Simulation summary

According to DFT-r2SCAN, AuCu3 on CdTe(001) has an interface energy of 0.87 J/m².